Simulation summary

Compound  Symmetry  System  expt.  Method  Remark  Result
cubic CuPtLi2  No. 225  (211) slab  -  r2SCAN meta-GGA  -  workfunction 3.4 eV
Ta2VB4  Immm  (112) surface  -  r2SCAN meta-GGA  -  workfunction 4.4 eV
pyrochlore Gd2Pb2O7  -  -  -  r2SCAN meta-GGA  -  occupation n_6s per Pb atom 0.9; centre of gravity of the occupied Pb 6s states with respect to the top of the valence band -6.98 eV; occupation n_6p per Pb atom 0.9; centre of gravity of the occupied Pb 6p states with respect to the top of the valence band -3.45 eV; occupation n_5d per Gd atom 1.1; centre of gravity of the occupied Gd 5d states with respect to the top of the valence band -2.44 eV
monoclinic Co2Ag3Cl8  No. 12  -  -  r²SCAN+U  -  m(Co) 2.56 Bohr magnetons
orthorhombic In3Pd  No. 63  -  -  r2SCAN meta-GGA  -  G 25.0 GPa; Young's modulus 67.4 GPa; Poisson ratio 0.35; density ρ 8.63 g/cm³; bulk modulus of elasticity 73.5 GPa; elastic anisotropy (universal index) 1.8
rhombohedral Ba3P2O8  No. 166  H interstitial (H_i)  -  HSE06 hybrid DFT  -  (-/+) level relative to the valence band maximum 4.82 eV; (-/+) level's depth below the conduction band minimum 2.18 eV
cubic Cr4InMnSe8  No. 216  -  -  r2SCAN meta-GGA  -  F_vib including zero-point energy at 50 K 30 meV/atom; F_vib including zero-point energy at 100 K 26 meV/atom; F_vib including zero-point energy at 200 K 7 meV/atom; F_vib including zero-point energy at 298 K -23 meV/atom; F_vib including zero-point energy at 600 K -159 meV/atom; F_vib including zero-point energy at 1000 K -398 meV/atom
LiMoO2  P-1  -  -  HSE06 hybrid DFT  -  formation energy -2.0 eV/atom
orthorhombic Ni3Dy2B6  No. 65  (110) slab, terminated by 2 B, with Dy beneath  -  r2SCAN meta-GGA  -  mean tensile surface stress (τ11 + τ22)/2 -0.6 N/m
cubic GaAuTi  No. 216  -  -  r2SCAN meta-GGA  signs depend on the cell's orientation  piezoelectric constant e14 0.30 C m⁻²
orthorhombic ZrMnF8  No. 65  -  -  r2SCAN meta-GGA  -  G 44 GPa; Young's modulus 105 GPa
orthorhombic Ag2Mg  No. 63  -  -  r2SCAN meta-GGA  -  ε′(633 nm) -15; imaginary relative permittivity (2nk) at 633 nm 4.9
β-Li3PO4  -  -  -  r2SCAN meta-GGA  -  me*[010] 0.61 m_0; conduction-band effective mass along a 0.63 m_0; effective electron mass in the c direction 0.64 m_0
monoclinic CuYSe2  No. 12  at T = 300 K  -  r2SCAN meta-GGA  -  cubic anharmonic force as a percentage of the harmonic force at classical thermal displacements 22; percentage contribution of four-phonon processes to the scattering of heat-carrying phonons 14; tunnelling contribution as a percentage of thermal conductivity 6
orthorhombic Cr2CaO4  No. 63  -  -  r2SCAN meta-GGA  -  mean Cr spin magnetic moment including the spin polarization it induces 2.94 Bohr magnetons
monoclinic Am2BaSi2S8  No. 9  -  -  r2SCAN meta-GGA  -  shortest Si–S distance 2.11 Å; shortest Am–S distance 2.77 Å; shortest Ba–S distance 3.05 Å
tetragonal AuAgLaSi2  No. 119  -  -  r2SCAN meta-GGA  -  occupation n_5d per Au atom 9.6; gold 5d band centre (filled states only, Fermi level at zero) -5.43 eV; occupation n_3p per Si atom 3.1; silicon 3p band centre (filled states only, Fermi level at zero) -3.49 eV
Fe63Zr15B22 metallic glass  -  -  -  r2SCAN meta-GGA  a learned potential made the glass  density ρ 7.10 g/cm³
NaHTe  P21/m  -  -  r²SCAN+D3(BJ)  -  minimum optical phonon frequency ω_min at the Γ point (imaginary modes negative) 36.64 1/cm; direction-averaged optical dielectric constant 4.250; mean long-wavelength refractive index 2.061
tetragonal GeSe2  No. 122  +1.6% equibiaxial strain in (001)  unstrained GeSe2 (amorphous, glass): optical gap 2.24 eV (approximate)  evGW@r²SCAN  -  calculated band gap Eg 3.4 eV
rhombohedral Zn2Cd3Mg3S8  No. 160  -  -  r²SCAN+rVV10  -  calculated band gap Eg 2.4 eV
monoclinic RhMnCuO6  No. 15  -  -  r²SCAN+U  -  calculated band gap Eg 0.2 eV
Li2ScNpS4  P2/m  -  -  r2SCAN meta-GGA  -  main component Vzz of the EFG tensor at Sc -0.81 ×10²¹ V/m²; asymmetry parameter η of the Sc EFG tensor 0.80; magnitude of the Sc quadrupole coupling constant 4.30 MHz; highest NQR transition frequency for Sc 0.858 MHz
Sr2PrSbO6  P21/c  at 600 K  -  r2SCAN meta-GGA  -  a-axis lattice thermal conductivity of a single 100 nm grain 1.4 W/(m·K); single-grain lattice thermal conductivity κl (b axis, 100 nm grain) 1.3 W/(m·K); c-axis κph within one 100 nm crystallite 1.3 W/(m·K)
hexagonal SnAuAg6  No. 187  -  -  r2SCAN meta-GGA  -  K0 101 GPa
monoclinic AgTeO3  No. 12  -  -  r²SCAN+D3(BJ)  -  density ρ 6.282 g/cm³; average nearest-neighbor distance 1.935 Å; cell length a 8.227 Å; lattice parameter b 7.373 Å; lattice constant c 6.149 Å; conventional unit cell angle β 126.5 degrees
tetragonal AlAu5Cu4  No. 123  -  -  r2SCAN meta-GGA  -  occupation n_3d per Cu atom 9.8; copper 3d band centre (filled states only, Fermi level at zero) -2.56 eV; occupation n_5d per Au atom 9.7; gold 5d band centre (filled states only, Fermi level at zero) -5.08 eV; occupation n_3p per Al atom 2.5; aluminum 3p band centre (filled states only, Fermi level at zero) -4.99 eV
Mg2InSbTe2  R3m  -  -  G0W0 from r²SCAN  -  G0W0 Fermi surface complexity factor for holes 4.1; minimum directional hole effective mass (G₀W₀) 0.16 m_0; assured hole Fermi-surface complexity factor Nv*K* at the G₀W₀ level 4.1; assured hole density-of-states effective mass (G0W0) 0.59 m_0
NiPtBi3  P21/m  -  -  GGA-PBEsol  -  N(E) within ~0.4 eV of EF 0.526 states/eV per atom; highest Γ-point phonon frequency of the simulation cell 203.7 1/cm
Zr6FeGa5  Immm  -  -  GGA-PBEsol  -  net magnetization 0.1 μ_B/atom
fcc Pt  -  -  longitudinal speed of sound 4.15 km/s, transverse speed of sound 1730 m/s (293 K), Debye temperature 230 K (moderate-temperature value)  PBE+D3  -  sound velocity, longitudinal 4.10 km s⁻¹; transverse sound velocity 1.71 km s⁻¹; ΘD 232 K
CaFeO3  Pnma  -  -  r2SCAN meta-GGA  -  mean Fe spin magnetic moment including the spin polarization it induces 3.93 Bohr magnetons